DFT results

At the ab initio molecular dynamics (r²SCAN, at a learned potential's melting point) level, tetragonal SmAuAl3 (space group I4mm, #107) (temperature: melting, phases: both) shows an enthalpy of fusion from ab initio molecular dynamics of 157.5 kJ/mol, a volume change on melting of 6.9 %, an AIMD liquid density at the calculated melting point of 6.31 g/cc, an electronic DOS at E_F of the melt from ab initio molecular dynamics at the calculated melting temperature of 0.48 per eV and atom and a volume of the solid at the calculated melting point from ab initio molecular dynamics of 21.08 Å^3/atom.

At the ab initio molecular dynamics (r²SCAN, at a learned potential's melting point) level, monoclinic Ca2PdGa3 (space group Cm, #8) shows an enthalpy of fusion from ab initio molecular dynamics of 108.0 kJ/mol, a volume change on melting of 7.6 %, a volume of the solid at the calculated melting point from ab initio molecular dynamics of 22.12 Å^3/atom, an AIMD liquid density at the calculated melting point of 4.60 g/cc, an AIMD mean atomic diffusivity in the liquid at the calculated T_m of 0.8 10⁻⁵ cm²/s and an electronic DOS at E_F of the melt from ab initio molecular dynamics at the calculated melting temperature of 0.46 per eV and atom.

According to ab initio molecular dynamics (r²SCAN, at a learned potential's melting point), tetragonal LaAu2Si2 (space group I4/mmm, #139) has an enthalpy of fusion from ab initio molecular dynamics of 132.0 kJ/mol, a volume change on melting of 10.0 %, a volume of the solid at the calculated melting point from ab initio molecular dynamics of 21.12 Å^3/atom, an AIMD liquid density at the calculated melting point of 8.42 g/cc and an electronic DOS at E_F of the melt from ab initio molecular dynamics at the calculated melting temperature of 0.43 per eV and atom.

At the ab initio molecular dynamics (r²SCAN, at a learned potential's melting point) level, CaGa (space group Cmcm) shows an enthalpy of fusion from ab initio molecular dynamics of 29.2 kJ/mol, a volume change on melting of 3.4 %, a volume of the solid at the calculated melting point from ab initio molecular dynamics of 27.76 Å^3/atom, an AIMD liquid density at the calculated melting point of 3.17 g/cc, an AIMD mean atomic diffusivity in the liquid at the calculated T_m of 1.2 10⁻⁵ cm²/s and an electronic DOS at E_F of the melt from ab initio molecular dynamics at the calculated melting temperature of 0.58 per eV and atom.

At the ab initio molecular dynamics (r²SCAN, at a learned potential's melting point) level, CaAl4 (space group I4/mmm) shows an enthalpy of fusion from ab initio molecular dynamics of 81.0 kJ/mol, a volume change on melting of 2.6 %, a volume of the solid at the calculated melting point from ab initio molecular dynamics of 22.32 Å^3/atom, an AIMD liquid density at the calculated melting point of 2.15 g/cc, an AIMD mean atomic diffusivity in the liquid at the calculated T_m of 1.9 10⁻⁵ cm²/s and an electronic DOS at E_F of the melt from ab initio molecular dynamics at the calculated melting temperature of 0.45 per eV and atom.

At the ab initio molecular dynamics (r²SCAN, at a learned potential's melting point) level, ZrAgIn2 (space group P4/mmm) shows an enthalpy of fusion from ab initio molecular dynamics of 96.4 kJ/mol, a volume change on melting of 9.4 %, a volume of the solid at the calculated melting point from ab initio molecular dynamics of 21.97 Å^3/atom, an AIMD liquid density at the calculated melting point of 7.41 g/cc, an AIMD mean atomic diffusivity in the liquid at the calculated T_m of 1.1 10⁻⁵ cm²/s and an electronic DOS at E_F of the melt from ab initio molecular dynamics at the calculated melting temperature of 0.63 per eV and atom.

At the ab initio molecular dynamics (r²SCAN, at a learned potential's melting point) level, MgNiGe (space group Pnma) shows an enthalpy of fusion from ab initio molecular dynamics of 63.3 kJ/mol, a volume change on melting of 8.4 %, a volume of the solid at the calculated melting point from ab initio molecular dynamics of 15.94 Å^3/atom, an AIMD liquid density at the calculated melting point of 4.99 g/cc, an AIMD mean atomic diffusivity in the liquid at the calculated T_m of 1.1 10⁻⁵ cm²/s and an electronic DOS at E_F of the melt from ab initio molecular dynamics at the calculated melting temperature of 0.44 per eV and atom.

According to ab initio molecular dynamics (r²SCAN, at a learned potential's melting point), Sc3Ni4Si4 (space group Immm) has an enthalpy of fusion from ab initio molecular dynamics of 340 kJ/mol, a volume change on melting of 6.6 %, a volume of the solid at the calculated melting point from ab initio molecular dynamics of 15.13 Å^3/atom, an AIMD liquid density at the calculated melting point of 4.51 g/cc, an AIMD mean atomic diffusivity in the liquid at the calculated T_m of 2.1 10⁻⁵ cm²/s and an electronic DOS at E_F of the melt from ab initio molecular dynamics at the calculated melting temperature of 0.57 per eV and atom.

At the ab initio molecular dynamics (r²SCAN+rVV10, at a learned potential's melting point) level, 3R-CaGe2 (temperature: melting, phases: both) shows an enthalpy of fusion from ab initio molecular dynamics of 71.7 kJ/mol, a volume change on melting of 2.5 %, an AIMD liquid density at the calculated melting point of 4.04 g/cc, an AIMD mean atomic diffusivity in the liquid at the calculated T_m of 2.1 10⁻⁵ cm²/s, an electronic DOS at E_F of the melt from ab initio molecular dynamics at the calculated melting temperature of 0.38 per eV and atom and a volume of the solid at the calculated melting point from ab initio molecular dynamics of 24.78 Å^3/atom.